At the HSE06 hybrid DFT level, the strontium lithium oxide SrLi<sub>2</sub>O<sub>2</sub> (No. 141) shows a unit cell volume of 272.7 Å³ and a number of atoms in the cell of 20.
At the r2SCAN meta-GGA level, the zinc nickel oxide ZnNi<sub>6</sub>O<sub>8</sub> (No. 225) shows a unit cell volume (60 atoms) of 684.0 Å³ and a volume per atom of 11.40 Å³.
According to r2SCAN meta-GGA, the gold oxide Au<sub>3</sub>O (No. 176) has a unit cell volume (Z = 2) of 127.0 Å³ and a volume per atom of 15.87 Å³.
According to r2SCAN meta-GGA, the scandium nickel rhodium silicide ScNiRhSi<sub>3</sub> (No. 139) has a unit cell volume (24 atoms) of 356.4 Å³ and a volume per atom of 14.85 Å³.